Simulation summary

formula, symmetry, theory, result
Rb2YScS4, P2/m, LDA, unit cell volume 193.3 Å³; number of formula units Z 1
GaIrMn, "I-4m2, #119", r²SCAN, unit cell volume (6 atoms) 101.6 Å³
Al2Co2MnB, "P63/mmc, #194", r²SCAN, volume of the unit cell (Z = 2) 137.4 Å³
chalcopyrite GaCuSe2, "I-42d, #122", r²SCAN, cell volume (Z = 4) 349.4 Å³
Ni6CoPt, "P4/mmm, #123", MACE-MPA-0 (machine-learned potential), cell volume V 92.92 Å³; number of atoms in the cell 8
Ga2Si2O7, "C2/m, #12", HSE06, volume of the conventional unit cell 228.6 Å³; number of formula units Z 2
Li4GeO4, "Cmcm, #63", GGA-PBEsol, volume of the conventional unit cell (Z = 4) 356.6 Å³
HgSiN2, "I-42d, #122", r²SCAN, volume of the conventional unit cell 194.6 Å³; number of atoms in the cell 16; volume per atom 12.16 Å³
ScCeAs, "I4/mmm, #139", r²SCAN, volume of the unit cell 294.1 Å³; number of atoms in the cell 12
Al3Co2Nb, "P4/mmm, #123", OFR2, cell volume V 77.22 Å³; number of formula units Z 1; volume per atom 12.87 Å³
Mo2W5V4, "C2/m, #12", r²SCAN, cell volume V (22 atoms) 327.1 Å³
Mg4GeS5, "I4, #79", LDA, unit-cell volume (20 atoms) 347.9 Å³
Rb2C2O4, Pbam, GGA-PBEsol, unit cell volume (16 atoms) 254.4 Å³; volume per atom 15.90 Å³
BeO, "Pm-3n, #223", LDA, unit cell volume 97.74 Å³; number of atoms in the cell 12; volume per atom 8.145 Å³
Ca2AsAt, "R-3m, #166", r²SCAN+rVV10, "volume of the conventional unit cell (hexagonal axes, Z = 3) 379.2 Å³"
TaNbN2, P-6m2, PET-MAD-S 1.6 (machine-learned potential), volume of the unit cell 42.53 Å³; number of atoms in the cell 4
CoFe5Se6, "P-3m1, #164", MACE-MPA-0 (machine-learned potential), unit cell volume (Z = 1) 190.0 Å³
AlAg, "P-3m1, #164", GGA-PBEsol, volume of the conventional unit cell 65.29 Å³; number of atoms in the cell 4
Ga2Co, "P4/mmm, #123", r²SCAN, unit cell volume (Z = 1) 43.83 Å³
Ag2Cd, Immm, GGA-PBE, volume of the conventional unit cell 113.2 Å³; number of atoms in the cell 6
MoTa3S8, "R3m, #160", r²SCAN+rVV10, unit cell volume (hexagonal axes) 689.0 Å³; number of formula units Z 3
Mo2WS6, "P-6m2, #187", BEEF-vdW, unit cell volume 178.8 Å³; number of atoms in the cell 9
PbAl13Co2, "Amm2, #38", PET-OMat-S (machine-learned potential), volume of the conventional unit cell (32 atoms) 526.7 Å³; volume per atom 16.46 Å³
W, Fm-3m, EAM (force field), unit cell volume 70.05 Å³; number of atoms in the cell 4
Ag2CdSTe, P3m1, GGA-PBEsol, conventional cell volume (Z = 1) 118.3 Å³
FeBaP, "P4/nmm, #129", MACE-MPA-0 (machine-learned potential), unit-cell volume 150.6 Å³; number of formula units Z 2; volume per atom 25.10 Å³
Pd3Pt6ScY2, "C2/m, #12", SOGGA11, unit cell volume 403.3 Å³; number of formula units Z 2; volume per atom 16.80 Å³
Mn3Sn, Pmmn, r²SCAN+rVV10, conventional cell volume 127.5 Å³; number of formula units Z 2
alpha-PtTi, -, EAM (force field), unit cell volume 64.88 Å³; number of formula units Z 2; volume per atom 16.22 Å³
AlBN2, "Pmc21, #26", GGA-PBEsol, volume of the unit cell 64.36 Å³; number of atoms in the cell 8
Cs6H4ClF, "C2/m, #12", PET-MAD-S 1.6 (machine-learned potential), unit cell volume (Z = 2) 793.1 Å³
Ag3PO4, P-43n, r²SCAN, unit cell volume 218.2 Å³; number of atoms in the cell 16